| formula | symmetry | method | result |
|---|---|---|---|
| BeSn2OF4 | P-1 | r2SCAN+rVV10 | volume of the conventional unit cell (Z = 2) 226.6 Å³ |
| Ru6PtNi2 | P-3m1 | r2SCAN+SOC | volume of the conventional unit cell 119.0 Å³; number of atoms in the cell 9 |
| SbSeBr (antimony selenide bromide) | P2_1/m, monoclinic | r2SCAN+D4 | cell volume V (18 atoms) 544.3 Å³; volume per atom 30.24 Å³ |
| Y2TaAs3O | Immm, orthorhombic | HSE06 | unit cell volume 296.0 Å³; number of atoms in the cell 14 |